Calculations on antisite Nd on the Bi sublattice (Nd_Bi) in tetragonal NdBi2O4Br [No. 123] (at the defect's most favorable μ limit) with r2SCAN with HSE06 band edges (remark: Its formation energy is below zero at every Fermi level, so either the crystal takes up this defect in bulk, or a competing phase that would limit it isn't listed) yield a ΔE_f(q = 0) with the Fermi energy at the VBM of -0.19 eV. Calculations on Mg-site Li (Li_Mg) in triclinic MgMoO4·H2O [No. 2] (at the defect's most favorable μ limit) with r2SCAN with HSE06 band edges yield a ΔE_f(q = 0) with the Fermi energy at the VBM of 1.73 eV and a ΔE_f(q = -1) with the Fermi energy at the VBM of 3.71 eV. Calculations on S-site As (As_S) in laurite (RuS2) (at the defect's most favorable μ limit) with r2SCAN with HSE06 band edges (remark: further charges may be stable) yield a ΔE_f(q = 0) with the Fermi energy at the VBM of 1.99 eV and a ΔE_f(q = -1) with the Fermi energy at the VBM of 2.05 eV. Calculations on Se-site N (N_Se) in antimonselite (Sb2Se3) (4c site (0.37, 0.25, 0.55), most favorable growth conditions for this defect) with r2SCAN+rVV10 with HSE06 band edges yield a ΔE_f(q = +3) with the Fermi energy at the VBM of 2.35 eV, a ΔE_f(q = +2) with the Fermi energy at the VBM of 2.53 eV, a ΔE_f(q = +1) with the Fermi energy at the VBM of 2.87 eV and a ΔE_f(q = -1) with the Fermi energy at the VBM of 3.09 eV. Calculations on Mg-site Al (Al_Mg) in tetragonal ordered Mg0.4Cd0.6Se [No. 119] (at the defect's most favorable μ limit) with r2SCAN+rVV10 with HSE06 band edges yield a ΔE_f(q = +1) with the Fermi energy at the VBM of -1.67 eV and a ΔE_f(q = 0) with the Fermi energy at the VBM of 0.55 eV. With r2SCAN+rVV10 with HSE06 band edges, we obtain for Cs-site Ba (Ba_Cs) in rhombohedral CsTmS2 [No. 166] (at the defect's most favorable μ limit) a ΔE_f(q = +1) with the Fermi energy at the VBM of -1.97 eV and a ΔE_f(q = 0) with the Fermi energy at the VBM of 0.99 eV. With r2SCAN with HSE06 band edges, we obtain for the C self-interstitial (C_i) in rhombohedral Al6C3N2 [No. 166] (at the defect's most favorable μ limit) (remark: further charges may be stable) a ΔE_f(q = -2) with the Fermi energy at the VBM of 3.39 eV. With r2SCAN with HSE06 band edges, we obtain for O vacancy in Sc(TeO3)F [Pnna] (site 8e at 0.06 0.55 0.59, in the growth that favours it most) a ΔE_f(q = +2) with the Fermi energy at the VBM of -1.98 eV, a ΔE_f(q = +1) with the Fermi energy at the VBM of 0.36 eV, a ΔE_f(q = 0) with the Fermi energy at the VBM of 2.46 eV, a ΔE_f(q = -1) with the Fermi energy at the VBM of 5.98 eV and a ΔE_f(q = -2) with the Fermi energy at the VBM of 8.96 eV. Calculations on Dy on Zn's site in Zn2TeSe [I-42d] (in the growth that favours it most) with r2SCAN+rVV10 with HSE06 band edges (remark: further charges may be stable) yield a ΔE_f(q = +1) with the Fermi energy at the VBM of 0.49 eV, a ΔE_f(q = -1) with the Fermi energy at the VBM of 4.83 eV and a ΔE_f(q = -2) with the Fermi energy at the VBM of 7.79 eV. With r2SCAN+rVV10 with HSE06 band edges, we obtain for the Cd vacancy (V_Cd) in chalcopyrite CdSnP2 (at the defect's most favorable μ limit) (remark: further charges may be stable) a ΔE_f(q = +2) with the Fermi energy at the VBM of 1.66 eV, a ΔE_f(q = +1) with the Fermi energy at the VBM of 1.95 eV, a ΔE_f(q = 0) with the Fermi energy at the VBM of 2.49 eV and a ΔE_f(q = -2) with the Fermi energy at the VBM of 3.40 eV. With r2SCAN+rVV10 with HSE06 band edges, we obtain for interstitial O in α-V2O5 [Pmmn] (in the growth that favours it most) (remark: further charges may be stable) a ΔE_f(q = 0) with the Fermi energy at the VBM of 1.85 eV and a ΔE_f(q = -2) with the Fermi energy at the VBM of 7.28 eV. With r2SCAN with HSE06 band edges, we obtain for interstitial H in Li5TaO5 [C2/m] (in the growth that favours it most) a ΔE_f(q = +1) with the Fermi energy at the VBM of -1.90 eV and a ΔE_f(q = -1) with the Fermi energy at the VBM of 4.46 eV. Calculations on Hf vacancy in Hf3O3N2 [Cm] (site 2a at 0.72 0 0.87, in the growth that favours it most) with r2SCAN with HSE06 band edges yield a ΔE_f(q = +2) with the Fermi energy at the VBM of 5.86 eV, a ΔE_f(q = +1) with the Fermi energy at the VBM of 6.43 eV and a ΔE_f(q = -4) with the Fermi energy at the VBM of 14.79 eV. With r2SCAN with HSE06 band edges, we obtain for Se-site F (F_Se) in orthorhombic Mg2ZnSeS2 [No. 36] (at the defect's most favorable μ limit) a ΔE_f(q = +1) with the Fermi energy at the VBM of -0.84 eV, a ΔE_f(q = 0) with the Fermi energy at the VBM of 1.87 eV and a ΔE_f(q = -1) with the Fermi energy at the VBM of 4.88 eV. Calculations on Zr-site Al (Al_Zr) in monoclinic La2Zr2O7 [No. 12] (at the defect's most favorable μ limit) with r2SCAN with HSE06 band edges (remark: further charges may be stable) yield a ΔE_f(q = +1) with the Fermi energy at the VBM of 1.38 eV, a ΔE_f(q = 0) with the Fermi energy at the VBM of 2.46 eV and a ΔE_f(q = -1) with the Fermi energy at the VBM of 3.57 eV. Calculations on Mg on Tb's site in Tb3CuSnS7 [P63] (in the growth that favours it most) with r2SCAN with HSE06 band edges (remark: further charges may be stable) yield a ΔE_f(q = +1) with the Fermi energy at the VBM of 1.82 eV, a ΔE_f(q = 0) with the Fermi energy at the VBM of 1.76 eV and a ΔE_f(q = -1) with the Fermi energy at the VBM of 2.43 eV. With r2SCAN+rVV10 with HSE06 band edges, we obtain for antisite Te on the Sb sublattice (Te_Sb) in rhombohedral Sb2Te2S [No. 166] (at the defect's most favorable μ limit) (remark: further charges may be stable) a ΔE_f(q = +1) with the Fermi energy at the VBM of 0.47 eV, a ΔE_f(q = 0) with the Fermi energy at the VBM of 0.89 eV and a ΔE_f(q = -1) with the Fermi energy at the VBM of 1.26 eV. Calculations on Sb-site C (C_Sb) in zinc-blende InSb [No. 216] (at the defect's most favorable μ limit) with r2SCAN+rVV10 with HSE06 band edges yield a ΔE_f(q = 0) with the Fermi energy at the VBM of 3.02 eV and a ΔE_f(q = -1) with the Fermi energy at the VBM of 3.04 eV. Calculations on the Se self-interstitial (Se_i) in cubic ordered Mg0.75Hg0.25Se [No. 215] (at the defect's most favorable μ limit) with r2SCAN+rVV10 with HSE06 band edges yield a ΔE_f(q = +4) with the Fermi energy at the VBM of 1.12 eV, a ΔE_f(q = +3) with the Fermi energy at the VBM of 0.92 eV, a ΔE_f(q = +2) with the Fermi energy at the VBM of 0.59 eV, a ΔE_f(q = +1) with the Fermi energy at the VBM of 0.97 eV, a ΔE_f(q = 0) with the Fermi energy at the VBM of 1.50 eV and a ΔE_f(q = -1) with the Fermi energy at the VBM of 4.41 eV. Calculations on O vacancy in Ba4Zr3TiO12 [I4mm] (site 2a at 0 0 -0.0, in the growth that favours it most) with r2SCAN with HSE06 band edges (remark: further charges may be stable; By its imaginary polar vibration the perfect crystal would distort at 0 K, and these numbers are for the undistorted form) yield a ΔE_f(q = +2) with the Fermi energy at the VBM of -6.63 eV, a ΔE_f(q = +1) with the Fermi energy at the VBM of -2.83 eV and a ΔE_f(q = 0) with the Fermi energy at the VBM of 1.17 eV. With r2SCAN with HSE06 band edges, we obtain for S-site F (F_S) in rhombohedral beta-CuSCN (chemical potentials set by the host's decomposition products) (remark: further charges may be stable) a ΔE_f(q = 0) with the Fermi energy at the VBM of 0.68 eV and a ΔE_f(q = -1) with the Fermi energy at the VBM of 1.74 eV. Calculations on Si on Al's site in Cs3Al2Sb3 [P21/m] (in the growth that favours it most) with r2SCAN+rVV10 with HSE06 band edges yield a ΔE_f(q = +1) with the Fermi energy at the VBM of 0.16 eV. With r2SCAN with HSE06 band edges, we obtain for the Se vacancy (V_Se) in triclinic Cu2ZnSnSeS3 [No. 1] (at the defect's most favorable μ limit) (remark: further charges may be stable) a ΔE_f(q = 0) with the Fermi energy at the VBM of 1.11 eV. With r2SCAN+rVV10 with HSE06 band edges, we obtain for Se on Hg's site in HgZnSe2 [Pna21] (in the growth that favours it most) a ΔE_f(q = +2) with the Fermi energy at the VBM of 0.99 eV, a ΔE_f(q = +1) with the Fermi energy at the VBM of 1.08 eV, a ΔE_f(q = 0) with the Fermi energy at the VBM of 1.30 eV, a ΔE_f(q = -1) with the Fermi energy at the VBM of 2.67 eV and a ΔE_f(q = -2) with the Fermi energy at the VBM of 3.82 eV. Calculations on O-site F (F_O) in O'-form P2O5 (4c site (0.14, 0.25, 0.66), most favorable growth conditions for this defect) with r2SCAN+rVV10 with HSE06 band edges yield a ΔE_f(q = +1) with the Fermi energy at the VBM of -2.88 eV, a ΔE_f(q = 0) with the Fermi energy at the VBM of 1.78 eV and a ΔE_f(q = -1) with the Fermi energy at the VBM of 6.14 eV. Calculations on the H interstitial (H_i) in orthorhombic CuP2Se [No. 61] (at the defect's most favorable μ limit) with r2SCAN+rVV10 with HSE06 band edges yield a ΔE_f(q = +1) with the Fermi energy at the VBM of 0.90 eV, a ΔE_f(q = 0) with the Fermi energy at the VBM of 1.86 eV and a ΔE_f(q = -1) with the Fermi energy at the VBM of 2.31 eV. With r2SCAN with HSE06 band edges, we obtain for Mg-site Cu (Cu_Mg) in B1 MgSe (at the defect's most favorable μ limit) (remark: further charges may be stable) a ΔE_f(q = 0) with the Fermi energy at the VBM of 0.52 eV and a ΔE_f(q = -1) with the Fermi energy at the VBM of 2.13 eV. Calculations on the H interstitial (H_i) in triclinic Ba8Al10O5(BO3)12 [No. 2] (at the defect's most favorable μ limit) with r2SCAN with HSE06 band edges yield a ΔE_f(q = +1) with the Fermi energy at the VBM of -2.01 eV and a ΔE_f(q = -1) with the Fermi energy at the VBM of 5.76 eV. Calculations on interstitial In in In2AlN3 [Cmc21] (in equilibrium with the phases into which the crystal would decompose) with r2SCAN with HSE06 band edges (remark: further charges may be stable) yield a ΔE_f(q = +1) with the Fermi energy at the VBM of 4.57 eV. With r2SCAN+rVV10 with HSE06 band edges, we obtain for the As vacancy (V_As) in rhombohedral CdAlAsSe [No. 160] (at the defect's most favorable μ limit) (remark: further charges may be stable) a ΔE_f(q = -3) with the Fermi energy at the VBM of 8.71 eV. With r2SCAN with HSE06 band edges, we obtain for the Se vacancy (V_Se) in cubic HgRh2Se4 [No. 227] (at the defect's most favorable μ limit) (remark: further charges may be stable) a ΔE_f(q = +2) with the Fermi energy at the VBM of 1.75 eV, a ΔE_f(q = +1) with the Fermi energy at the VBM of 1.72 eV and a ΔE_f(q = 0) with the Fermi energy at the VBM of 0.85 eV. Calculations on F on S's site in BaAgScS3 [Pnma] (site 4c at 0.41 0.25 0.07, in the growth that favours it most) with r2SCAN with HSE06 band edges yield a ΔE_f(q = +1) with the Fermi energy at the VBM of 0.42 eV and a ΔE_f(q = 0) with the Fermi energy at the VBM of 2.27 eV.